Simulation summary

r2SCAN+U run on Mg₆NiO₈ (space group Fm-3m, cubic), calculated at 600 K finished: cubic forces at classical thermal displacements percent of harmonic = 19, four phonon percent of heat carrying phonons scattering = 9, tunnelling percent of conductivity = 11
HSE06 hybrid DFT run on CsRbNaAs (space group P-3m1, trigonal) finished: calculated least direct gap = 0.86 eV, calculated band gap with spin-orbit coupling = 0.79 eV
HSE06 hybrid DFT run on Ir₂CuAl₄ (space group R-3m, rhombohedral) (remark: without LO-TO splitting) finished: highest zone-center phonon frequency = 368 cm⁻¹
HSE06+BSE run on Na3LuI6 (space group R3) (remark: doubtful) finished: binding energy of the lowest direct exciton = 1.042 eV, energy of the lowest bright exciton = 3.767 eV, refractive index at 589 nm with excitons = 2.154
r2SCAN+rVV10 run on BaAg₂SiTe₂Se₂ (space group C2, monoclinic) finished: mean electron effective mass = 0.44 electron masses
HSE06 hybrid DFT run on C20H17N3O3 (space group P1) finished: calculated band gap = 4.2 eV
HSE06 hybrid DFT run on BiCuGe₂O₆ (space group C2/c, monoclinic) finished: calculated least direct gap = 2.72 eV, calculated band gap with spin-orbit coupling = 2.30 eV, calculated least direct gap with spin-orbit coupling = 2.35 eV
r2SCAN meta-GGA run on YPt₂Zn₂ (space group P2₁/m, monoclinic) finished: formation energy = -0.8 eV per atom
r2SCAN meta-GGA run on ZrV₂Mo (space group Immm, orthorhombic) finished: interband ε2 (3 eV) = 21, interband ε2 (5 eV) = 11
r2SCAN meta-GGA run on IrZn₆ (space group Cmmm, orthorhombic) finished: nearest neighbours (Ir–Zn) = 2.57 Å, nearest neighbours (Zn–Zn) = 2.58 Å
r2SCAN meta-GGA run on selenium monosulfide (space group P1, triclinic) finished: r2SCAN gap without the coupling = 1.61 eV
r2SCAN with HSE06 band edges run on Nb₃Sn on a diamond(110) substrate (remark: this method failed its lab check) finished: electron barrier = 4.30 eV, hole barrier = 1.00 eV
r2SCAN meta-GGA run on V3CrRh6 (space group P21/m) finished: mean Bader charge (V) = 1.14 e, mean Bader charge (Cr) = 0.79 e, mean Bader charge (Rh) = -0.70 e
r2SCAN meta-GGA run on LiGeBS₄ (space group I-4, tetragonal) finished: energy above hull = 3 meV/atom, cohesive energy = 4.06 eV/atom, density = 2.72 g/cm³
r2SCAN+rVV10 run on C₉H₁₈N₂O₄ (space group P2₁, monoclinic) finished: distance to the next valence band = 0.00 eV
r2SCAN+rVV10 with HSE06 band edges run on AlSiSe₃ (space group P-31m, trigonal), P-on-Se substitution (PSe), growth conditions most conducive to defect formation finished: formation energy with Fermi level at valence band top (charge +1) = 1.15 eV, formation energy with Fermi level at valence band top (charge 0) = 1.54 eV, formation energy with Fermi level at valence band top (charge -1) = 2.51 eV